We ran r2SCAN on YTiO3Br in C2/m and found that its volume of the conventional unit cell (Z = 4) is 377.8 Å³ and its volume per atom is 15.74 Å³.